{"compound": "CuGeO₃", "space_group": "Pmma", "system": "temperature: 300", "method": "Boltzmann equation in PET-MAD, on a structure that the potential relaxed and DFT didn't", "mean lattice thermal conductivity at 300 K by the Boltzmann equation in a learned potential [W/(m K)]": 10.00, "lattice thermal conductivity in its best direction at 300 K by the Boltzmann equation in a learned potential [W/(m K)]": 21.86, "lattice thermal conductivity in its worst direction at 300 K by the Boltzmann equation in a learned potential [W/(m K)]": 2.04, "ratio of the best direction's lattice thermal conductivity to the worst's at 300 K by the Boltzmann equation in a learned potential": 10.71, "mean lattice thermal conductivity with one isotope of each element at 300 K by the Boltzmann equation in a learned potential [W/(m K)]": 10.12, "mean width of the phonons, as a share of their frequency, at 300 K by the Boltzmann equation in a learned potential [%]": 1.91}
{"compound": "CaHfV₂O₈", "space_group": "I4̄", "system": "temperature: 300", "method": "Boltzmann equation in PET-MAD, on a structure that the potential relaxed and DFT didn't", "mean lattice thermal conductivity at 300 K by the Boltzmann equation in a learned potential [W/(m K)]": 3.04, "lattice thermal conductivity in its best direction at 300 K by the Boltzmann equation in a learned potential [W/(m K)]": 3.19, "lattice thermal conductivity in its worst direction at 300 K by the Boltzmann equation in a learned potential [W/(m K)]": 2.74, "ratio of the best direction's lattice thermal conductivity to the worst's at 300 K by the Boltzmann equation in a learned potential": 1.16, "mean lattice thermal conductivity with one isotope of each element at 300 K by the Boltzmann equation in a learned potential [W/(m K)]": 3.05, "mean width of the phonons, as a share of their frequency, at 300 K by the Boltzmann equation in a learned potential [%]": 1.89}